[r2SCAN] Ca3ScPd12Ge2 (P21/m): volume of the conventional unit cell = 1268 Å³, number of atoms in the cell = 72
[r2SCAN] hexagonal Y2SnC (P6_3/mmc): volume of the conventional unit cell (Z = 2) = 180.1 Å³
[r2SCAN] rhombohedral Rb3(B12H12)I (R-3m): volume of the conventional unit cell (hexagonal axes) = 1079 Å³, number of atoms in the cell = 84
[M06-SX] hexagonal calcium oxide (P6_3/mmc): volume of the conventional unit cell (4 atoms) = 67.27 Å³, volume per atom = 16.82 Å³
[PET-OMAD-S (machine-learned potential)] orthorhombic LuMoN3 (Ama2): volume of the conventional unit cell = 275.4 Å³, number of formula units Z = 4
[PBE] orthorhombic Mg3Pd2AuH3 (Pmmm): volume of the conventional unit cell = 113.0 Å³, number of formula units Z = 1, volume per atom = 12.55 Å³
[r2SCAN+U] Na2Ni3O5 (P-1): volume of the conventional unit cell = 192.8 Å³, number of atoms in the cell = 20
[PBEsol] Ca2ZnGe3H2 (Pm): volume of the conventional unit cell (Z = 1) = 139.7 Å³
[r2SCAN+rVV10] KCaTbBr6 (P-31c): volume of the conventional unit cell (Z = 2) = 637.2 Å³, volume per atom = 35.40 Å³
[PET-OMat-S (machine-learned potential)] rhombohedral In2Ga3PSb4 (R3m): volume of the conventional unit cell (hexagonal axes, 30 atoms) = 921.9 Å³, volume per atom = 30.73 Å³
[PET-OMat-S (machine-learned potential)] antifluorite magnesium stannide: volume of the conventional unit cell (Z = 4) = 315.2 Å³, volume per atom = 26.26 Å³
[PBE+U] tetragonal TiCr2O6 (P4_2/mnm): volume of the conventional unit cell = 184.3 Å³, number of atoms in the cell = 18, volume per atom = 10.24 Å³
[r2SCAN+rVV10] beta-PbO (Pbcm): volume of the conventional unit cell = 153.7 Å³, number of formula units Z = 4
[PET-OMAD-S (machine-learned potential)] orthorhombic Na2CdPbS2Se2 (Fmm2): volume of the conventional unit cell = 935.2 Å³, number of atoms in the cell = 32
[r2SCAN+U] orthorhombic Cu2ZnO3 (Pmmn): volume of the conventional unit cell = 122.2 Å³, number of atoms in the cell = 12
[MS-PBEl] tetragonal SrZn2GaGe (I4mm): volume of the conventional unit cell = 203.7 Å³, number of atoms in the cell = 10
[PBE] rhombohedral lead hafnate (R-3c): volume of the conventional unit cell (hexagonal axes) = 427.8 Å³, number of atoms in the cell = 30
[PBEsol] hexagonal Pd6GeSi2 (P-6): volume of the conventional unit cell = 127.9 Å³, number of atoms in the cell = 9, volume per atom = 14.21 Å³
[PBE] trigonal AuCuSnBi (P3m1): volume of the conventional unit cell = 91.92 Å³, number of formula units Z = 1
[r2SCANh] chalcopyrite AgGaSe2 (I-42d): volume of the conventional unit cell (16 atoms) = 396.8 Å³
[SG4] orthorhombic LiRhF4 (Cmmm): volume of the conventional unit cell (12 atoms) = 138.7 Å³, volume per atom = 11.56 Å³
[PET-OMAD-S (machine-learned potential)] rhombohedral InGa3AsSb3 (R3m): volume of the conventional unit cell (hexagonal axes) = 684.4 Å³, number of formula units Z = 3, volume per atom = 28.52 Å³
[r2SCAN] Li4ZrTiO6 (C2): volume of the conventional unit cell = 223.1 Å³, number of formula units Z = 2
[r2SCAN] Cs2VOF5 (I4mm): volume of the conventional unit cell = 362.8 Å³, number of atoms in the cell = 18
[HSE12s] orthorhombic CrGa (Cmcm) (remark: doubtful: it relaxed to a cell whose proportions differ from the given one's by over 8%): volume of the conventional unit cell = 135.8 Å³, number of atoms in the cell = 8
[r2SCAN] Ba2Al3GaTe8 (P-42m): volume of the conventional unit cell = 503.4 Å³, number of atoms in the cell = 14, volume per atom = 35.95 Å³
[PET-MAD-S 1.6 (machine-learned potential)] rock-salt sodium fluoride (Fm-3m): volume of the conventional unit cell = 97.17 Å³, number of atoms in the cell = 8
[HSE06] tetragonal RbCl2F (P4/mmm): volume of the conventional unit cell = 111.5 Å³, number of formula units Z = 1, volume per atom = 27.86 Å³
[r2SCAN+D3(BJ)] monoclinic HfPtO4 (C2/m): volume of the conventional unit cell (12 atoms) = 143.5 Å³
[PBEsol] beta-mercury sulfide (F-43m): volume of the conventional unit cell (Z = 4) = 204.7 Å³, volume per atom = 25.59 Å³
[vdW-DF3-opt2] ZrAuIn (F-43m): volume of the conventional unit cell (Z = 4) = 269.0 Å³, volume per atom = 22.42 Å³
[PBE] cubic BaPd (Pm-3m): volume of the conventional unit cell (Z = 1) = 59.18 Å³